Simulation summary

r2SCAN+D3(BJ) predicts that La₃N₂ [R-3m] (keeping the Y₃N₂ lattice) has a lowest optical phonon at the zone centre (negative if imaginary) of 89.52 cm⁻¹.
MACE-MPA-0 (machine-learned potential) gives Sn₃PtS₇Te [R3m] a lowest optical phonon at the zone centre (negative if imaginary) of 57.45 cm⁻¹.
LDA predicts that CdI2-type titanium(IV) telluride has a lowest optical phonon at the zone centre (negative if imaginary) of 103.5 cm⁻¹.
PET-OMAD-S (machine-learned potential) predicts that Ga₅Sb₃Se₃ [Pmm2] has a lowest optical phonon at the zone centre (negative if imaginary) of 34.59 cm⁻¹, a mean lattice thermal conductivity at 300 K of 3.218 W/(m K) and a mean lattice thermal conductivity at 300 K with a single isotope of each element of 3.258 W/(m K).
PBEsol gives YCuOSe [P4/nmm] (under 5 GPa) a lowest optical phonon at the zone centre (negative if imaginary) of 77.61 cm⁻¹.
MACE-MPA-0 (machine-learned potential) predicts that ZrPd2 [I4/mmm] has a lowest optical phonon at the zone centre (negative if imaginary) of 98.14 cm⁻¹.
Stillinger-Weber (force field) predicts that CdHg₄Se₄Te [Cm] has a lowest optical phonon at the zone centre (negative if imaginary) of 44.92 cm⁻¹.
PET-OMAD-S (machine-learned potential) predicts that Ti6Ga2As [P-62m] has a lowest optical phonon at the zone centre (negative if imaginary) of 102.4 cm⁻¹.